First-principles data

orthorhombic dicalcium germanate (Ca2GeO4) (space group Imma), (001) face by band alignment in G0W0 (on r²SCAN's bands) (remark: about 1.3 eV less on a face of like energy) -> surface ionisation potential of the most stable crystal face from one-shot GW 7.77 eV, G0W0 electron affinity of the most stable surface 1.77 eV
rhombohedral B6 Ba6 Bi1 O18 Sc1 (space group R-3), (11-20) face by band alignment in G0W0 (on r²SCAN's bands) (remark: about 2.1 eV more on a face of like energy) -> surface ionisation potential of the most stable crystal face from one-shot GW 4.74 eV, G0W0 electron affinity of the most stable surface -1.67 eV